DFT results

formula, symmetry, functional, elastic tensor component C11 [GPa], elastic tensor component C12 [GPa], elastic tensor component C44 [GPa]
cubic ScRuIrAl, F-43m, DFT (r2SCAN), 328, 130, 81.8